Calculated properties

C6H4Cl2CuN2S (P21/m), (001) surface, ending in 2 H over half a plane of C and C2H2, from the bulk band edges
functional: HSE06 hybrid DFT
surface EA: 3.18 eV